Pt₂IrBa₂ [Cmce, orthorhombic]
functional: PBEsol
total spin moment per formula unit: 0.00 μB

wurtzite MnO [P6₃mc, hexagonal]
functional: SCAN+rVV10
remark: not the ground state
total spin moment per formula unit: 5.0 μB